Calculated properties

MgZrPd6 [P4/mmm] by r²SCAN → average Mg Bader charge 1.61 e, average Zr Bader charge 1.82 e, average Pd Bader charge -0.57 e
Ca2Co(BO3)2 [C2/m] by r²SCAN+U shifted to the HSE06 gap → static refractive index n(0) 1.78, high-frequency dielectric constant ε_∞ 3.16, refractive index n (λ = 589 nm) 1.80, optical birefringence (λ → ∞) 0.075, optical birefringence at 589 nm 0.080, Abbe's number 53
CuReBr6 [C2/m] by r²SCAN+rVV10 → d_NN(Cu–Br) 2.46 Å, d_NN(Re–Br) 2.47 Å
NaMo4O12 [I-42m] by r²SCAN+U → bulk modulus 72 GPa
RhIrGe4 [C2/c] by r²SCAN → shear modulus of elasticity 20.4 GPa, Young's modulus E 58.6 GPa, Poisson ratio (ν) 0.43, ρ 9.46 g/cm³, K 147 GPa, universal anisotropy 0.12
Sr2Mn2OSe2F2 [I4/mmm] by r²SCAN+SOC → magnetic anisotropy constant K 0.10 MJ/m³, magneto-crystalline anisotropy energy E_MCA 0.052 meV per magnetic atom
Pr2O2(CO3) [Cmcm] by r²SCAN → electron effective mass along the a axis 0.74 m0, effective electron mass in the b direction 0.78 m0, effective mass of electrons along the crystallographic c axis 2.7 m0
alpha-cristobalite SiO2, neutral O monovacancy (V_O), μ_O at the O-rich limit by r²SCAN → formation energy of the unrelaxed defect 6.77 eV, total magnetic moment change ΔM 0.0 μ_B
a-W45Ta23B32 by r²SCAN (remark: a learned potential made the glass) → mass density 15.8 g/cm³
LaCeSi3 [Cmcm] by r²SCAN → plasma frequency ω_p 2.28 eV, square root of the mean-square Fermi velocity 3.00 ×10⁵ m/s, interconnect figure of merit ρλ 31.0 ×10⁻¹⁶ Ω m², minimum unscreened plasma frequency 1.86 eV, Drude plasma energy (maximum over directions) 2.93 eV, best-axis ρλ 20.0 ×10⁻¹⁶ Ω m²
C12H10CdCl2N6S2 [P2/c] by r²SCAN+rVV10 → cadmium 4d occupation number per atom 10, DOS-weighted average of E − E_VBM over occupied Cd 4d states -7.37 eV, carbon 2p occupation number per atom 2.4, DOS-weighted average of E − E_VBM over occupied C 2p states -5.59 eV, nitrogen 2p occupation number per atom 3.2, DOS-weighted average of E − E_VBM over occupied N 2p states -5.04 eV
CuZn2AlTe4 [I-42m] by r²SCAN's bands fitted to HSE06's (with spin-orbit coupling) → energy gap E_g of the band structure used, at the HSE06+SOC level 2.19 eV